Calculated properties

| formula | space group | method | vibrational free energy (50 K) [meV/atom] | vibrational free energy (100 K) [meV/atom] | vibrational free energy (200 K) [meV/atom] | vibrational free energy (298 K) [meV/atom] | vibrational free energy (600 K) [meV/atom] | vibrational free energy (1000 K) [meV/atom] |
|---|---|---|---|---|---|---|---|---|
| CoP2O6 | C2/c | r2SCAN+U | 97 | 95 | 88 | 75 | 3 | -142 |
| 6H-perovskite Ba$_{3}$GdRu$_{2}$O$_{9}$ | - | r2SCAN | 53 | 50 | 36 | 14 | -94 | -293 |
| Bi2MnTe4 | R-3m | r2SCAN+rVV10 | 15 | 6 | -27 | -71 | -253 | -554 |
| Ag(O2)F | C2221 | r2SCAN | 48 | 43 | 22 | -9 | -143 | -378 |
| Li$_{2}$FeF$_{5}$ | C2/c, #15 | r2SCAN+U | 56 | 55 | 45 | 27 | -67 | -248 |
| Na2PbO2 | Pbcn | r2SCAN | 43 | 40 | 24 | -2 | -121 | -336 |
| LiMnFeO$_{4}$ | Imma, #74 | r2SCAN+U | 75 | 74 | 69 | 57 | -13 | -161 |
| Rb$_{2}$Ti(IO$_{3}$)$_{6}$ | R-3, #148 | r2SCAN | 60 | 57 | 43 | 21 | -83 | -278 |